Calculated properties

[r²SCAN] KNa2AgO2 (space group Pnnm): field gradient Vzz (K) = 5.15 ×10²¹ V/m², field gradient's asymmetry (K) = 0.06, quadrupole coupling size (K) = 7.51 MHz, highest NQR line (K) = 3.76 MHz, field gradient Vzz (Na) = 2.88 ×10²¹ V/m², field gradient's asymmetry (Na) = 0.00
[r²SCAN] La2RhPt7P (space group Amm2): volume = 18 Å³/atom
[LDA] B2S2O9 (space group C2), +1.5% biaxial strain in the (001) plane, other dimensions held (remark: doubtful): hole mass (harmonic mean over directions) = 3.229 m_e
[r²SCAN with HSE06's shift] germanium-selenium-sulfur glass (15 at.% Ge, 27 at.% Se and 58 at.% S) (remark: a learned potential made the glass): refractive index at 1550 nm = 2.208
[HSE06 + SOC] AgAl5Se8 (space group P-42m), electrons: Seebeck coefficient at 300 K (doping 1e+18 per cm³) = -313 μV/K, Seebeck coefficient at 300 K (doping 1e+19 per cm³) = -149 μV/K, Seebeck coefficient at 300 K (doping 1e+20 per cm³) = -87 μV/K, Seebeck coefficient at 300 K (doping 1e+21 per cm³) = -40 μV/K
[r²SCAN] Y6Si2Se3S (space group C2/m): states at the Fermi level = 0.29 per eV per atom
[HSE06] Tl2SnZn2Te4 (space group C2/m): lowest optical phonon at the zone centre (negative if imaginary) = 24.25 cm⁻¹
[r²SCAN+U] KCr(CO3)(PO4) (space group P2_1): field gradient Vzz (K) = -2.26 ×10²¹ V/m², field gradient's asymmetry (K) = 0.68, quadrupole coupling size (K) = 3.29 MHz, highest NQR line (K) = 1.77 MHz, field gradient Vzz (Cr) = -7.54 ×10²¹ V/m², field gradient's asymmetry (Cr) = 0.13
[GAM] CuAgHgSnS4 (space group I-4): lowest optical phonon at the zone centre (negative if imaginary) = 38.96 cm⁻¹
[r²SCAN] HfIn2Zn (space group I-4m2): volume = 20 Å³/atom
[r²SCAN with HSE06 band edges] rock-salt calcium sulfide (space group Fm-3m), Mn(Ca) center, under the most favorable growth conditions for the defect: formation energy with Fermi level at valence band top (charge -1) = 4.23 eV
[r²SCAN] Tl2UO4 (space group I4/mmm): mean electron effective mass = 14.00 m_e
[r²SCAN+rVV10] C2H4Cl2Pt (space group P-1): formation energy = -0.3 eV/atom
[r²SCAN+rVV10] C9H10O2 (space group P2_1): shear modulus = 5.6 GPa, Young's modulus = 14.5 GPa, Poisson ratio = 0.30, density = 1.35 g/cm³, hydrostatic bulk modulus = 12.2 GPa, universal anisotropy index = 1.2
[PBEsol+DMFT] La3TiSb5 (space group P6_3/mcm): largest lasting moment of a d shell in the paramagnet = 0.139 μB, largest instantaneous moment of a d shell = 1.617 μB, mass enhancement of the quasiparticles = 1.057
[r²SCAN] PrPtF7 (space group P2_1/c) (remark: 4f levels left out): gap slope with pressure = 22.9 meV/GPa, calculated gap slope with log volume = -0.97 eV, calculated least direct gap slope with log volume = -1.26 eV, hydrostatic bulk modulus = 42.3 GPa
[r²SCAN] Sr2Rh3Sn4 (space group Fmmm): states at the Fermi level per eV per atom of its element (Sr 4d) = 0.26, states at the Fermi level per eV per atom of its element (Rh 4d) = 0.43, states at the Fermi level per eV per atom of its element (Sn 5s) = 0.050, states at the Fermi level per eV per atom of its element (Sn 5p) = 0.43
[HSE06 + SOC] GaAs/In0.6875Al0.25Ga0.0625As0.4375P0.5625 heterostructure on GaAs(001): electron barrier from the first layer into the second = -0.00322 eV, hole barrier from the first layer into the second = 0.237 eV, calculated first layer's gap = 1.30 eV, calculated second layer's gap = 1.54 eV
[r²SCAN] Nb7As4 (space group C2/m): electrons per atom (filled shells, Nb 4d) = 4.4, band centre from the Fermi level (filled shells, Nb 4d) = -2.83 eV, electrons per atom (filled shells, As 4s) = 1.4, band centre from the Fermi level (filled shells, As 4s) = -12.64 eV, electrons per atom (filled shells, As 4p) = 3.5, band centre from the Fermi level (filled shells, As 4p) = -4.91 eV
[r²SCAN+U] BiCrSbO6 (space group P4_2nm), for T = 600 K: cubic forces at classical thermal displacements percent of harmonic = 20, four phonon percent of heat carrying phonons scattering = 8, tunnelling percent of conductivity = 11
[HSE06] K2HgSiSe4 (space group I-42m), keeping the K2HgGeSe4 lattice: mean distance to the nearest neighbour = 2.622 Å, mean distance from the Si site to its 4 nearest neighbours = 2.299 Å
[r²SCAN+rVV10] GaS monolayer/Mg(0001) interface: unrelaxed work of separation = 0.204 J/m², spacing = 3.64 Å, work function of the contact = 3.91 eV, change of vacuum level on adding the sheet = 0.0689 eV
[r²SCAN+rVV10] CdBeTe2 (space group Pna2_1): rms displacement along one axis at 0 K (Cd) = 0.046 Å, rms displacement along one axis at 0 K (Be) = 0.072 Å, rms displacement along one axis at 0 K (Te) = 0.039 Å
[HSE06+D3] Th3P4-type La3Te4: formation energy = -1.9 eV/atom